DFT results

When C$_{6}$H$_{2}$I$_{4}$ (P2$_{1}$/c) is calculated with rVV10, the average distance from the I site to the atoms in its nearest-neighbour shell is 2.133 Å.
When CsTlGeO$_{4}$ (P2$_{1}$/m) is calculated with r²SCAN, the m$_{h}$* (∥ b) is 1.1 m0 and the m*$_{h}$,a is 9.4 m0.
When Ti on Ta's site in CsTaB2O6 (Pmn21) is calculated with r²SCAN with HSE06 band edges (remark: further charges may be stable), the E$_{ZPL}$ (electron capture, initial charge 0) is 3.57 eV, the reorganisation energy λ for electron capture by a centre of charge 0 is 1.55 eV, the average phonon energy for electron capture in charge state 0 is 71 meV, the Huang–Rhys factor S (lower bound, electron capture, q = 0) is 22.0, the configuration-coordinate crossing-point barrier for electron capture by the 0 charge state is 0.65 eV and the vertical emission energy for radiative electron capture by the 0 state is 2.01 eV.
We ran r²SCAN on Ti$_{3}$Ni$_{2}$Rh (P4/mmm) and found that its interband imaginary permittivity ε″ at 3 eV is 23 and its interband imaginary permittivity ε″ at 5 eV is 12.
We ran r²SCAN on BaCaMnS$_{3}$ (Pnma) and found that its E$_{hull}$ is 69 meV/atom, its crystal binding energy relative to isolated atoms is 4.66 eV/atom and its crystal density is 3.72 g cm⁻³.
Experiment gives AgGaSe2 (chalcopyrite, I-42d) at ambient pressure a band gap of 1.83 eV (300 K). We ran GLLB-SC on chalcopyrite AgGaSe$_{2}$ (4 GPa) and found that its calculated minimum direct energy gap is 1.319 eV.
We ran r²SCAN on the (11-20) TiNiAl$_{2}$ surface (P3m1) (8.4 Å thick film) and found that its surface energy per unit area is 1.48 J/m².
When KTl$_{2}$F$_{8}$ (C2/m) is calculated with r²SCAN, the effective valence band density of states (300 K) is 2.5e+20 cm⁻³, the valence-band separation E$_{v1}$ − E$_{v2}$ within the VBM spin channel is 0.05 eV and the energy separation between the spin-up and spin-down valence-band maxima is 0.04 eV.
We ran PBEsol on Hf$_{3}$Si (Pm-3n) and found that its mean atomic volume is 19.0 Å³/atom.
When Y$_{2}$Sc$_{3}$Sn$_{2}$ (C2/m) is calculated with r²SCAN, the mean Bader effective charge Q$_{B}$ of Y is 1.33 e, the mean Bader effective charge Q$_{B}$ of Sc is 0.79 e and the mean Bader effective charge Q$_{B}$ of Sn is -2.51 e.
We ran r²SCAN with HSE06 band edges on the Dy/AlN (10-10) metal-semiconductor junction (remark: this method failed its lab check; 4f levels left out) and found that its n-type barrier height is 1.88 eV and its p-type barrier height is 3.73 eV.
We ran r²SCAN+U on monoclinic Na3UF7 (Cm) and found that its magnetic moment is 0.18 μB/atom.
We ran r²SCAN+rVV10 on Sr$_{5}$As$_{3}$ (P6$_{3}$/mcm) and found that its electron count per formula unit in the interstitial region is 0.38.
We ran r²SCAN on La$_{4}$Mn$_{3}$CuSi$_{4}$B$_{12}$ (C222) and found that its magnetic moment is 0.00 μB/atom.
We ran LDA on K$_{2}$NiBr$_{5}$ (I4mm) and found that its magnetic moment is 0.12 μB/atom.
We ran r²SCAN on the (01-1) La$_{4}$Cu$_{6}$MnS$_{10}$ surface (P-1) (terminated by Cu over S) and found that its perpendicular relaxation of the outermost copper atoms away from the slab's central plane is -0.53 Å.
When ScHfP$_{2}$ (I4$_{1}$/amd) is calculated with PET-OMAD-S (machine-learned potential), the K$_{0}$ is 129 GPa.
When V$_{3}$Si (P4$_{2}$/n) is calculated with r²SCAN, for the best-conducting or the mean polarisation (remark: above a zero of ε1 at 0.62 eV that is too damped to count), the lowest plasmon energy ħω_p (highest-conductivity or averaged polarization) is 20.40 eV.
When IrRuNi$_{4}$Al$_{6}$ (I4mm) is calculated with HSEsol, the calculated electronic band gap is 0.00 eV.
When ordered In$_{0.25}$Al$_{0.5}$Ga$_{0.25}$P$_{0.5}$Sb$_{0.5}$ (Pm) is calculated with HSE06, the calculated electronic band gap is 0.83 eV.
When ZnSnTeO6 (P321) is calculated with r²SCAN, the average atomic basin volume of zinc from Bader analysis is 9.2 Å³, the average atomic basin volume of tin from Bader analysis is 9.9 Å³, the average atomic basin volume of tellurium from Bader analysis is 8.4 Å³ and the average atomic basin volume of oxygen from Bader analysis is 12.7 Å³.
When interstitial Al in amorphous InGaZnO4 (mean over sites, Fermi level at the valence band's top, against fcc Al) is calculated with r²SCAN (remark: the same calculation in HSE06 failed its lab check; a learned potential made the glass; only 1 of 6 sites gave a value), the defect formation energy (q = +2) is -5.11 eV and the defect formation energy (q = +1) is -3.92 eV.
When N substituting for P in TaP (I41md) (1 in 18) is calculated with HSE06 (remark: doubtful: it includes the strain energy of another functional's geometry), the substitution energy E$_{sub}$ is 1.63 eV.
We ran r²SCAN on Ta2Ni3Pt2 (C2/m) and found that its average atomic basin volume of tantalum from Bader analysis is 12.4 Å³, its average atomic basin volume of nickel from Bader analysis is 11.8 Å³ and its average atomic basin volume of platinum from Bader analysis is 18.2 Å³.